Simulation summary

- anatase-type zirconia (I41/amd), (101) slab: r²SCAN surface ionization potential 7.45 eV
- spinel Yb2MgS4, (110) slab, YbMgS2-terminated, with YbS2 beneath, from the bulk band edges: r²SCAN surface ionization potential 5.88 eV
- Tl2Te3 (dithallium tritelluride) (C2/c), (100) slab, terminated by a half-occupied layer of Te, with Tl beneath, from the bulk band edges: r²SCAN+rVV10 surface ionization potential 4.65 eV
- LaLuB2O6 (P21/c), (010) slab: r²SCAN surface ionization potential 6.18 eV
- HfSiTe4 (Cmc21), (010) slab, Te-terminated, with Te and Te beneath, from the bulk band edges: r²SCAN+rVV10 surface ionization potential 4.62 eV
- reidite (zirconium silicate), (001) slab: r²SCAN+rVV10 surface ionization potential 7.74 eV
- cadmium metagermanate ilmenite (R-3), (01-12) slab, O-terminated, with CdO beneath, from the bulk band edges: r²SCAN surface ionization potential 7.01 eV
- ZnBeTe2 (Pmn21), (010) slab, Te-terminated, with Zn beneath, from the bulk band edges: HSE06 surface ionization potential 5.37 eV